BiYO4 in C2/c by HSE06 hybrid DFT -> cell volume 313.8 Å³, number of atoms in the cell 24
NbLaBa2O6 in Fm-3m by GGA-PBEsol -> cell volume (40 atoms) 647.0 Å³, volume per atom 16.17 Å³
Cs2CO3 in P21/c by optB86b-vdW -> unit cell volume (Z = 4) 493.4 Å³
Ag2Se2O7 in P21/c by r2SCAN meta-GGA -> volume of the unit cell 332.0 Å³, number of formula units Z 2, volume per atom 15.09 Å³